With r²SCAN, we obtain for CaRh3P2 (C2/m) an unscreened Drude plasma energy of 2.51 eV, a minimum Drude plasma frequency over polarization directions of 1.26 eV, an energy of the lowest plasmon mode of 19.02 eV, a total solar absorptance of an opaque surface of 45 %, a visible light transmission (VLT) through a 10 nm film of 24 % and a width of the hyperbolic region of 0.00 eV. With r²SCAN, we obtain for InNi<sub>2</sub>Si<sub>4</sub>Y<sub>4</sub> (C2/m, #12) an unscreened Drude plasma energy of 2.48 eV, a minimum Drude plasma frequency over polarization directions of 1.96 eV, an energy of the lowest plasmon mode of 15.16 eV, a total solar absorptance of an opaque surface of 48 %, a visible light transmission (VLT) through a 10 nm film of 24 % and a width of the hyperbolic region of 0.00 eV. With r²SCAN, we obtain for YFe5 (F-43m) an unscreened Drude plasma energy of 3.31 eV, an energy of the lowest plasmon mode of 8.79 eV, a quasi-static Q<sub>LSPR</sub> (−ε<sub>1</sub>/ε<sub>2</sub>) at 633 nm of 0.23, a total solar absorptance of an opaque surface of 38 %, a visible light transmission (VLT) through a 10 nm film of 19 % and a mean ε2 over 800–2500 nm (interband only, no Drude term) of 41. With r²SCAN, we obtain for Al<sub>4</sub>Au<sub>3</sub>Ba<sub>2</sub>In (P-4m2, #115) an unscreened Drude plasma energy of 4.26 eV, a minimum Drude plasma frequency over polarization directions of 2.71 eV, an energy of the lowest plasmon mode of 11.35 eV, a quasi-static Q<sub>LSPR</sub> (−ε<sub>1</sub>/ε<sub>2</sub>) at 633 nm of 0.43, a total solar absorptance of an opaque surface of 38 % and a visible light transmission (VLT) through a 10 nm film of 30 %. With r²SCAN, we obtain for Ag<sub>7</sub>Ca<sub>2</sub>Zn (P-4m2, #115) an unscreened Drude plasma energy of 5.44 eV, a minimum Drude plasma frequency over polarization directions of 5.08 eV, an energy of the lowest plasmon mode of 3.52 eV, a width of the transparent window on the high-energy side of the plasmon of 0.00 eV, a quasi-static Q<sub>LSPR</sub> (−ε<sub>1</sub>/ε<sub>2</sub>) at 633 nm of 1.9 and a total solar absorptance of an opaque surface of 21 %. With r²SCAN, we obtain for MgZr3Co4 (R-3m) an unscreened Drude plasma energy of 3.79 eV, an energy of the lowest plasmon mode of 15.46 eV, a total solar absorptance of an opaque surface of 48 %, a visible light transmission (VLT) through a 10 nm film of 21 %, a width of the hyperbolic region of 0.00 eV and a mean ε2 over 800–2500 nm (interband only, no Drude term) of 18. Calculations on B<sub>2</sub>PRh<sub>5</sub>Sc<sub>2</sub> (P4/mbm, #127) with r²SCAN yield an unscreened Drude plasma energy of 3.69 eV, a minimum Drude plasma frequency over polarization directions of 2.08 eV, an energy of the lowest plasmon mode of 16.23 eV, a total solar absorptance of an opaque surface of 47 %, a visible light transmission (VLT) through a 10 nm film of 22 % and a width of the hyperbolic region of 0.00 eV. With r²SCAN, we obtain for In<sub>4</sub>Rh<sub>2</sub>Ti<sub>5</sub> (Pbam, #55) an unscreened Drude plasma energy of 2.44 eV, a minimum Drude plasma frequency over polarization directions of 1.52 eV, an energy of the lowest plasmon mode of 13.38 eV, a total solar absorptance of an opaque surface of 43 %, a visible light transmission (VLT) through a 10 nm film of 23 % and a width of the hyperbolic region of 0.00 eV. With r²SCAN, we obtain for SrAu4Al2 (I4/mmm) an unscreened Drude plasma energy of 5.52 eV, a minimum Drude plasma frequency over polarization directions of 4.95 eV, an energy of the lowest plasmon mode of 10.71 eV, a quasi-static Q<sub>LSPR</sub> (−ε<sub>1</sub>/ε<sub>2</sub>) at 633 nm of 0.56, a total solar absorptance of an opaque surface of 32 % and a visible light transmission (VLT) through a 10 nm film of 23 %. With r²SCAN+rVV10, we obtain for Ba<sub>2</sub>PtRh (R3m, #160) an unscreened Drude plasma energy of 2.28 eV, a minimum Drude plasma frequency over polarization directions of 1.53 eV, an energy of the lowest plasmon mode of 6.94 eV, an interband absorption onset energy of 0.31 eV, a total solar absorptance of an opaque surface of 55 % and a visible light transmission (VLT) through a 10 nm film of 33 %. With r²SCAN, we obtain for Y4CoAg3 (P4/mmm) an unscreened Drude plasma energy of 4.56 eV, a minimum Drude plasma frequency over polarization directions of 4.19 eV, an energy of the lowest plasmon mode of 11.77 eV, a quasi-static Q<sub>LSPR</sub> (−ε<sub>1</sub>/ε<sub>2</sub>) at 633 nm of 0.16, a total solar absorptance of an opaque surface of 43 % and a visible light transmission (VLT) through a 10 nm film of 46 %. Calculations on SrIr2SiAs (I4mm) with r²SCAN yield an unscreened Drude plasma energy of 3.55 eV, a minimum Drude plasma frequency over polarization directions of 3.21 eV, an energy of the lowest plasmon mode of 15.89 eV, an interband absorption onset energy of 0.33 eV, a total solar absorptance of an opaque surface of 51 % and a visible light transmission (VLT) through a 10 nm film of 32 %. Calculations on Al<sub>3</sub>Ca<sub>2</sub>Ni<sub>2</sub> (C2/m, #12) with r²SCAN yield an unscreened Drude plasma energy of 4.12 eV, a minimum Drude plasma frequency over polarization directions of 3.08 eV, an energy of the lowest plasmon mode of 13.53 eV, a quasi-static Q<sub>LSPR</sub> (−ε<sub>1</sub>/ε<sub>2</sub>) at 633 nm of 0.19, a total solar absorptance of an opaque surface of 42 % and a visible light transmission (VLT) through a 10 nm film of 32 %. With r²SCAN, we obtain for InPdZn<sub>2</sub> (P6<sub>3</sub>/mmc, #194) an unscreened Drude plasma energy of 6.90 eV, a minimum Drude plasma frequency over polarization directions of 5.64 eV, an energy of the lowest plasmon mode of 12.35 eV, a total solar absorptance of an opaque surface of 32 %, a visible light transmission (VLT) through a 10 nm film of 14 % and a width of the hyperbolic region of 0.00 eV. Calculations on Hg<sub>7</sub>K<sub>2</sub> (P-3m1, #164) with r²SCAN yield an unscreened Drude plasma energy of 3.96 eV, a minimum Drude plasma frequency over polarization directions of 3.71 eV, an energy of the lowest plasmon mode of 6.53 eV, a total solar absorptance of an opaque surface of 45 %, a visible light transmission (VLT) through a 10 nm film of 35 % and a width of the hyperbolic region of 0.00 eV. Calculations on GaMg<sub>3</sub>Y<sub>3</sub>Zn<sub>2</sub> (P-62m, #189) with r²SCAN yield an unscreened Drude plasma energy of 3.09 eV, a minimum Drude plasma frequency over polarization directions of 2.66 eV, an energy of the lowest plasmon mode of 12.52 eV, a quasi-static Q<sub>LSPR</sub> (−ε<sub>1</sub>/ε<sub>2</sub>) at 633 nm of 0.32, a total solar absorptance of an opaque surface of 39 % and a visible light transmission (VLT) through a 10 nm film of 25 %. Calculations on In<sub>3</sub>MgNi (P2<sub>1</sub>/m, #11) with r²SCAN yield an unscreened Drude plasma energy of 5.04 eV, a minimum Drude plasma frequency over polarization directions of 4.27 eV, an energy of the lowest plasmon mode of 12.15 eV, a quasi-static Q<sub>LSPR</sub> (−ε<sub>1</sub>/ε<sub>2</sub>) at 633 nm of 0.52, a total solar absorptance of an opaque surface of 30 % and a visible light transmission (VLT) through a 10 nm film of 17 %. With r²SCAN, we obtain for Y2NiGa (P4/mmm) an unscreened Drude plasma energy of 3.47 eV, a minimum Drude plasma frequency over polarization directions of 2.49 eV, an energy of the lowest plasmon mode of 13.07 eV, a total solar absorptance of an opaque surface of 45 %, a visible light transmission (VLT) through a 10 nm film of 28 % and a width of the hyperbolic region of 0.00 eV. With r²SCAN, we obtain for Ta3WMo2 (P4/mmm) an unscreened Drude plasma energy of 7.60 eV, a minimum Drude plasma frequency over polarization directions of 7.08 eV, an energy of the lowest plasmon mode of 14.95 eV, a quasi-static Q<sub>LSPR</sub> (−ε<sub>1</sub>/ε<sub>2</sub>) at 633 nm of 0.20, a total solar absorptance of an opaque surface of 34 % and a visible light transmission (VLT) through a 10 nm film of 27 %. Calculations on BePd<sub>6</sub>Sb<sub>2</sub> (P-62m, #189) with r²SCAN yield an unscreened Drude plasma energy of 4.21 eV, an energy of the lowest plasmon mode of 16.62 eV, a total solar absorptance of an opaque surface of 41 %, a visible light transmission (VLT) through a 10 nm film of 24 %, a width of the hyperbolic region of 0.00 eV and a mean ε2 over 800–2500 nm (interband only, no Drude term) of 35. Calculations on AuMnZn (P-62m, #189) with r²SCAN yield an unscreened Drude plasma energy of 5.25 eV, a minimum Drude plasma frequency over polarization directions of 5.12 eV, an energy of the lowest plasmon mode of 12.00 eV, a quasi-static Q<sub>LSPR</sub> (−ε<sub>1</sub>/ε<sub>2</sub>) at 633 nm of 0.77, a total solar absorptance of an opaque surface of 32 % and a visible light transmission (VLT) through a 10 nm film of 28 %. Calculations on ordered Mg<sub>0.5</sub>Zn<sub>0.5</sub> (Pm-3m, #221) with r²SCAN yield an unscreened Drude plasma energy of 9.08 eV, an energy of the lowest plasmon mode of 11.66 eV, a quasi-static Q<sub>LSPR</sub> (−ε<sub>1</sub>/ε<sub>2</sub>) at 633 nm of 3.8, a total solar absorptance of an opaque surface of 13 %, a visible light transmission (VLT) through a 10 nm film of 26 % and a mean ε2 over 800–2500 nm (interband only, no Drude term) of 56. Calculations on InLa<sub>4</sub>N (Cmcm, #63) with r²SCAN yield an unscreened Drude plasma energy of 2.62 eV, a minimum Drude plasma frequency over polarization directions of 1.89 eV, an energy of the lowest plasmon mode of 10.90 eV, a quasi-static Q<sub>LSPR</sub> (−ε<sub>1</sub>/ε<sub>2</sub>) at 633 nm of 0.22, a total solar absorptance of an opaque surface of 43 % and a visible light transmission (VLT) through a 10 nm film of 29 %. Calculations on Rh3PdSi2 (Pmc21) with r²SCAN yield an unscreened Drude plasma energy of 3.21 eV, a minimum Drude plasma frequency over polarization directions of 2.56 eV, an energy of the lowest plasmon mode of 19.42 eV, a total solar absorptance of an opaque surface of 42 %, a visible light transmission (VLT) through a 10 nm film of 24 % and a width of the hyperbolic region of 0.00 eV. Calculations on Co<sub>5</sub>Nb (Cmmm, #65) with r²SCAN yield an unscreened Drude plasma energy of 3.87 eV, a minimum Drude plasma frequency over polarization directions of 2.88 eV, an energy of the lowest plasmon mode of 13.51 eV, a total solar absorptance of an opaque surface of 37 %, a visible light transmission (VLT) through a 10 nm film of 11 % and a width of the hyperbolic region of 0.00 eV. With r²SCAN, we obtain for HfRu<sub>3</sub>Sc<sub>2</sub> (P-3m1, #164) an unscreened Drude plasma energy of 5.94 eV, a minimum Drude plasma frequency over polarization directions of 5.83 eV, an energy of the lowest plasmon mode of 11.57 eV, a total solar absorptance of an opaque surface of 43 %, a visible light transmission (VLT) through a 10 nm film of 27 % and a width of the hyperbolic region of 0.00 eV. Calculations on AlMn<sub>4</sub>Ti<sub>5</sub> (P4/mmm, #123) with r²SCAN yield an unscreened Drude plasma energy of 3.53 eV, a minimum Drude plasma frequency over polarization directions of 2.20 eV, an energy of the lowest plasmon mode of 16.23 eV, a total solar absorptance of an opaque surface of 44 %, a visible light transmission (VLT) through a 10 nm film of 18 % and a width of the hyperbolic region of 0.00 eV. With r²SCAN, we obtain for Nb<sub>2</sub>PdSi<sub>2</sub> (C2/m, #12) an unscreened Drude plasma energy of 2.26 eV, a minimum Drude plasma frequency over polarization directions of 1.94 eV, an energy of the lowest plasmon mode of 20.11 eV, a total solar absorptance of an opaque surface of 45 %, a visible light transmission (VLT) through a 10 nm film of 22 % and a width of the hyperbolic region of 0.00 eV. With r²SCAN, we obtain for Al<sub>3</sub>Co<sub>3</sub>Si<sub>4</sub> (Im-3m, #229) an unscreened Drude plasma energy of 3.42 eV, an energy of the lowest plasmon mode of 20.37 eV, a total solar absorptance of an opaque surface of 48 %, a visible light transmission (VLT) through a 10 nm film of 31 % and a mean ε2 over 800–2500 nm (interband only, no Drude term) of 35. Calculations on Ca<sub>2</sub>CuNi (Amm2, #38) with r²SCAN yield an unscreened Drude plasma energy of 3.92 eV, a minimum Drude plasma frequency over polarization directions of 2.83 eV, an energy of the lowest plasmon mode of 7.11 eV, a quasi-static Q<sub>LSPR</sub> (−ε<sub>1</sub>/ε<sub>2</sub>) at 633 nm of 0.23, a total solar absorptance of an opaque surface of 41 % and a visible light transmission (VLT) through a 10 nm film of 33 %. Calculations on SrMg4Si2 (P42/mnm) with r²SCAN yield an unscreened Drude plasma energy of 3.03 eV, a minimum Drude plasma frequency over polarization directions of 2.70 eV, an energy of the lowest plasmon mode of 12.60 eV, a total solar absorptance of an opaque surface of 46 %, a visible light transmission (VLT) through a 10 nm film of 19 % and a width of the hyperbolic region of 0.00 eV. Calculations on CrFeRu<sub>2</sub> (P4/mmm, #123) with r²SCAN yield an unscreened Drude plasma energy of 6.46 eV, a minimum Drude plasma frequency over polarization directions of 6.03 eV, an energy of the lowest plasmon mode of 9.63 eV, a quasi-static Q<sub>LSPR</sub> (−ε<sub>1</sub>/ε<sub>2</sub>) at 633 nm of 0.06, a total solar absorptance of an opaque surface of 30 % and a visible light transmission (VLT) through a 10 nm film of 11 %.